Simulation summary

r2SCAN+rVV10 predicts that Li(110) on MoSi2(001) (molybdenum disilicide structure) has an interfacial distance of 1.74 Å. r2SCAN with HSE06 band edges gives a substitutional aluminum impurity at the silicon site in orthorhombic Sr₂Si (at the defect's most favorable μ limit) a midgap formation energy of 0.48 eV. r2SCAN+rVV10 gives BaLaS2 (R-3m) an optical absorption per unit volume of a small spherical particle in water between 400 and 700 nm of 9.9 μm²/μm³ and an optical absorption per unit volume of a small spherical particle in water between 700 and 1350 nm of 36 μm²/μm³. PET-OMAD-S (machine-learned potential) gives Ti2TaNbC4 (Pmmm) a modulus of rigidity (Hill average) of 165.0 GPa, a polycrystalline Young's modulus (Hill) of 409.3 GPa, an isotropic Poisson ratio (VRH) of 0.241, a longitudinal sound speed in the polycrystalline material of 7.636 km/s, a transverse acoustic velocity v_T in polycrystalline form of 4.463 km/s and a Debye characteristic temperature from elastic data of 673.6 K. r2SCAN+rVV10 predicts that Bi₄Te₃(101̄4) [R3̄m] deposited on TiO₂(100) [P4₂/mnm] has a W_sep of 0.425 J m-2, a shortest interfacial contact distance of 2.19 Å and an interface dipole (ID) of -1.31 eV. r²SCAN predicts that Pd₅Ag₅Au₂ (C2/m) has an elastic tensor component C46 of 0.4 GPa. r²SCAN gives Be₂SeS (P4̄m2) (at T = 600 K) a κ_L ∥ a (within one 100 nm grain) of 20 W m-1 K-1, a lattice thermal conductivity κ_L of an individual 100 nm crystallite along the b axis of 20 W m-1 K-1 and a lattice thermal conductivity κ_L of an individual 100 nm crystallite along the c axis of 12 W m-1 K-1. r2SCAN+SOC gives Ti₃Ag₂Ga (P4/mmm) a V/N of 16 Å³ per atom. r2SCAN+rVV10 gives Ta2O5 (Pmmn) (-1.6% biaxial strain in the (100) plane) a strain energy per atom of 9.506 meV atom⁻¹ and an average in-plane stress (tensile positive) of -7.497 GPa. r2SCANh predicts that Ca₈In₁₆O₃₁Se (R3m) has a net magnetization of 0.0 μB/atom. GGA-PBEsol predicts that Ta₃GaC₂ (P6₃/mmc) has a V/N of 13 Å³ per atom. r2SCAN+rVV10 predicts that P63/m Si3N4(10-10) on R-3m Bi2GeTe4(0001) has a W_sep of 0.71 J m-2, a shortest interfacial contact distance of 2.19 Å and an interface dipole (ID) of 0.70 eV. HSE06+BSE gives K₃NbO₄ (I4̄2m) an exciton binding energy (lowest direct state) of 1.264 eV, an E_opt (first bright exciton) of 4.098 eV and a 589 nm refractive index with excitonic contributions included of 1.677. r²SCAN predicts that Ag₇Au₂In₂ (C2/m) has an absorptive part of the interband relative permittivity at 0.5 eV of 109, an absorptive part of the interband relative permittivity at 0.75 eV of 60, an absorptive part of the interband relative permittivity at 1 eV of 43, an absorptive part of the interband relative permittivity at 1.25 eV of 29, an absorptive part of the interband relative permittivity at 1.5 eV of 18 and an absorptive part of the interband relative permittivity at 2 eV of 7.5. HSE predicts that Ba₂Ru₇O₁₈ (P1̄) has a calculated electronic band gap of 1.1 eV. r2SCAN+rVV10 predicts that Sr5Si2As6 (Pbam) has an electron effective mass along the c axis of 0.12 m_0, an electron effective mass along b of 0.42 m_0 and an a-axis electron effective mass of 0.49 m_0. r²SCAN predicts that TiPt₃Al (C2/c) has an EFG V_zz (Ti) of -1.18 ×10²¹ V/m², an asymmetry parameter of the electric field gradient at Ti of 0.57, a Ti NQCC (absolute value) of 7.02 MHz, a highest Ti NQR frequency of 1.45 MHz, an EFG V_zz (Al) of 0.68 ×10²¹ V/m² and an asymmetry parameter of the electric field gradient at Al of 0.45. r2SCAN with HSE06 band edges predicts that Mg on Al's site in Al2SiO5 (Pnnm) (site 4e at 0 0 0.24) (remark: further charges may be stable) has an E_ZPL (electron capture, initial charge 0) of 4.57 eV, a relaxation energy for electron capture in charge state 0 of 1.47 eV, an average phonon energy for electron capture in charge state 0 of 81 meV, a lower-bound Huang-Rhys factor for capture of an electron by the defect with charge 0 of 18.2, a classical ΔE_b for nonradiative electron capture at charge 0 of 1.63 eV and a vertical emission energy for radiative electron capture by the 0 state of 3.10 eV. r2SCAN+U gives RbNp₂Cl₈ (P1̄) a net magnetization of 0.6 μB/atom. r²SCAN gives NaLi2AsO4 (Pmn21) a minimum arsenic–oxygen bond distance d_min of 1.69 Å, a minimum lithium–oxygen bond distance d_min of 1.95 Å and a minimum sodium–oxygen bond distance d_min of 2.26 Å. r2SCAN with spin–orbit coupling gives CdZnTe2 (I-42d) a S (undoped, 900 K) of -439 μV K⁻¹. HSE predicts that TlTiWO₅F (Ima2) has a calculated lowest direct bandgap of 4.38 eV, a calculated energy gap including spin-orbit interaction of 4.23 eV and a calculated lowest direct bandgap including spin-orbit interaction of 4.31 eV. r²SCAN predicts that Hf₂GaN (P6₃/mmc) (under uniaxial strain of +1.5% in the [11̄00] direction) (remark: without LO-TO splitting) has a highest optical phonon frequency at Γ of 536 1/cm. r²SCAN gives Ag₄HgSi₂S₇ (Cc) a highest polar LO phonon frequency of 576 1/cm.